RPA@PBEsol gives Zr3VN4 (Pm-3m) (remark: not the ground state; doubtful: it includes the strain energy of another functional's geometry) an alloy formation enthalpy from the Fm-3m parent compounds ZrN and VN of 45.40 meV atom⁻¹.